With DFT-r2SCAN, we obtain for Na3AsSO3·7H2O (space group P2_1, No. 4) an electron effective mass along b of 0.49 m_e, a CB effective mass me* at 17° from the a* direction of 0.59 m_e and an electron effective mass in a direction tilted 17 degrees from the c axis of 0.60 m_e.
Calculations on Nb2V3Fe (space group R-3m, No. 166) with DFT-HSE06 yield a V/N of 14 Å³/atom.
With DFT-r2SCAN, we obtain for Mg2InGa2 (space group P4/mbm, No. 127) a λ at the reflectance dip of 410 nm and a R at the reflectance dip of 74 %.
Calculations on valence-band holes in Ba3(PSe4)(PO4) (space group P-1, No. 2) with HSE06 + SOC yield a thermoelectric power at 600 K and a carrier density of 1e+18 cm⁻³ of 576 μV K⁻¹, a thermoelectric power at 600 K and a carrier density of 1e+19 cm⁻³ of 378 μV K⁻¹, a thermoelectric power at 600 K and a carrier density of 1e+20 cm⁻³ of 182 μV K⁻¹ and a thermoelectric power at 600 K and a carrier density of 1e+21 cm⁻³ of 48 μV K⁻¹.
Calculations on Sr2Pt4Ga3Ge (space group P-4m2, No. 115) with DFT-r2SCAN yield a minimum Pt–Ga interatomic distance of 2.52 angstrom, a minimum Pt–Ge interatomic distance of 2.55 angstrom and a minimum Sr–Pt interatomic distance of 3.33 angstrom.
With r2SCAN+rVV10, we obtain for amorphous In13.6Mg9.9Sn7W6.3O63.2 (remark: a learned potential made the glass; this method failed its lab check; its conductivities tend to be low) a thermal conductivity (Allen-Feldman, 600 K) of 0.838 W/m-K.
Calculations on CsErS2 (space group R-3m, No. 166) with DFT-HSE06 yield a maximum site-projected spin moment of 2.964 Bohr magnetons.
With DFT-r2SCAN, we obtain for Y6AlSi2 (space group Immm, No. 71) an Y-4d N(EF) per eV per Y atom of 0.75, an Al-3p N(EF) per eV per Al atom of 0.20 and a Si-3p N(EF) per eV per Si atom of 0.14.